Simulation summary

We ran PBEsol+DMFT on SnCo3Ge2 [P6/mmm] and found that its Sommerfeld coefficient γ is 6.270 mJ/(mol K²).

When La2Ni4SnP3 [#115] is calculated with r²SCAN, the E above hull is 106 meV per atom, the cohesive energy of the solid is 4.87 eV atom⁻¹, the DOS(E_F) is 0.58 per eV per atom, the Sommerfeld parameter γ from the bare DOS at E_F is 13.6 mJ/(mol K²), the mass density is 7.28 g/cm³ and the formation energy with SOC is -0.886 eV atom⁻¹.

We ran r²SCAN on Na2Cu2TiSe4 [#12] and found that its E above hull is 42 meV per atom, its cohesive energy of the solid is 3.71 eV atom⁻¹, its DOS(E_F) is 0.11 per eV per atom, its Sommerfeld parameter γ from the bare DOS at E_F is 2.34 mJ/(mol K²) and its mass density is 4.97 g/cm³.

When YMg3Ni7Rh [R3m] is calculated with r²SCAN, the E above hull is 27 meV per atom, the cohesive energy of the solid is 4.21 eV atom⁻¹, the DOS(E_F) is 0.88 per eV per atom, the Sommerfeld parameter γ from the bare DOS at E_F is 25.0 mJ/(mol K²) and the mass density is 6.80 g/cm³.

When AgZn2 [#227] is calculated with r²SCAN, the E above hull is 0.0 meV per atom, the cohesive energy of the solid is 1.99 eV atom⁻¹, the DOS(E_F) is 0.18 per eV per atom, the Sommerfeld parameter γ from the bare DOS at E_F is 1.23 mJ/(mol K²) and the mass density is 8.82 g/cm³.

We ran r²SCAN on HfZrSi [#46] and found that its E above hull is 4 meV per atom, its cohesive energy of the solid is 6.38 eV atom⁻¹, its DOS(E_F) is 0.42 per eV per atom, its Sommerfeld parameter γ from the bare DOS at E_F is 2.97 mJ/(mol K²), its mass density is 8.69 g/cm³ and its formation energy with SOC is -0.805 eV atom⁻¹.

When Pd3Cu2Si [#65] is calculated with r²SCAN, the E above hull is 58 meV per atom, the cohesive energy of the solid is 4.48 eV atom⁻¹, the DOS(E_F) is 0.31 per eV per atom, the Sommerfeld parameter γ from the bare DOS at E_F is 4.38 mJ/(mol K²) and the mass density is 9.90 g/cm³.

When ScRhPtCu [#47] is calculated with r²SCAN, the E above hull is 0.0 meV per atom, the cohesive energy of the solid is 5.55 eV atom⁻¹, the DOS(E_F) is 0.50 per eV per atom, the Sommerfeld parameter γ from the bare DOS at E_F is 4.68 mJ/(mol K²), the mass density is 11.49 g/cm³ and the formation energy with SOC is -0.778 eV atom⁻¹.